{"compound": "BaFe2O4", "space_group": "#36", "method": "Boltzmann equation in r²SCAN+U", "remark": "without scattering by spins", "ratio of maximum to minimum directional lattice thermal conductivity at 300 K from the Boltzmann transport equation with r2SCAN+U": 1.20, "lowest directional κL at 300 K (r2SCAN+U, phonon BTE) [W/(m·K)]": 2.08, "r2SCAN+U BTE lattice thermal conductivity κ_lat at 300 K, averaged over x, y and z [W/(m·K)]": 2.27, "κl,avg at T = 300 K and grain size d = 50 nm from r²SCAN+U [W/(m·K)]": 1.4}